PBEsol gives LiLaAl4Ge2 [R-3m] a total magnetic moment per atom of 0.00 μ_B/atom.
r²SCAN gives pyrostilpnite (Ag₃SbS₃) a total magnetic moment per atom of 0.00 μ_B/atom.
r2SCAN+U predicts that Ca₂Fe₂Mo₃O₉ [Cm] has a total magnetic moment per atom of 0.00 μ_B/atom.
r2SCAN+rVV10 predicts that Tl₂CdSe₂ [P-4m2] has a total magnetic moment per atom of 0.00 μ_B/atom.
r²SCAN gives La₂NiGe₃ [Fmmm] a total magnetic moment per atom of 0.00 μ_B/atom.
r2SCAN+rVV10 gives K₂Sc₂Se₃S [R3m] a total magnetic moment per atom of 0.00 μ_B/atom.
r²SCAN gives Sc7Os2Te2 [Imm2] a total magnetic moment per atom of 0.00 μ_B/atom.
r2SCAN+rVV10 gives K₃Ca₂Y₃Se₈ [Pm] a total magnetic moment per atom of 0.00 μ_B/atom.
r2SCAN+rVV10 predicts that LiCa4B3N6 [Im-3m] has a total magnetic moment per atom of 0.00 μ_B/atom.
r²SCAN gives LiNiO₂ [Cc] (remark: the magnetic order is undecided) a total magnetic moment per atom of 0.25 μ_B/atom.
rev-vdW-DF2 gives rucklidgeite (PbBi₂Te₄) a total magnetic moment per atom of 0.00 μ_B/atom.
r²SCAN predicts that NaAlSn₂P₄ [I-4] has a total magnetic moment per atom of 0.00 μ_B/atom.
r2SCAN+rVV10 gives AgAs [P2₁2₁2₁] a total magnetic moment per atom of 0.00 μ_B/atom.
r²SCAN gives ScTi₂NbB₄ [Pmm2] (remark: the magnetic order is undecided) a total magnetic moment per atom of 0.16 μ_B/atom.
r2SCAN+rVV10 predicts that PtCuIn₃Sn [R3m] has a total magnetic moment per atom of 0.00 μ_B/atom.
r2SCAN+U predicts that BeCrF6 [C2] has a total magnetic moment per atom of 0.25 μ_B/atom.
r²SCAN predicts that Sc3Rh4Ge4 [Immm] has a total magnetic moment per atom of 0.00 μ_B/atom.
LDA predicts that LiNi₂Si [Fm-3m] (using the LiCu₂Si cell parameters) has a total magnetic moment per atom of 0.00 μ_B/atom.
vdW-DF3-opt2 gives InBi [P4/nmm] a total magnetic moment per atom of 0.00 μ_B/atom.
HSE06 gives Rb2AgP [Cmcm] a total magnetic moment per atom of 0.00 μ_B/atom.
r2SCAN+rVV10 gives La10Ru5Br4 [C2/m] a total magnetic moment per atom of 0.00 μ_B/atom.
r²SCAN predicts that KRuO3 [R-3] has a total magnetic moment per atom of 0.20 μ_B/atom.
LDA gives K5As2O4(N3)3 [Cm] a total magnetic moment per atom of 0.00 μ_B/atom.
PBE gives Ag2MnTeO6 [R-3] a total magnetic moment per atom of 0.30 μ_B/atom.